Computed values

r²SCAN predicts that AsORuY (P4/nmm) has a real part of the relative permittivity at 633 nm of 17 and an absorptive part ε2 of the complex permittivity for 633 nm light of 13.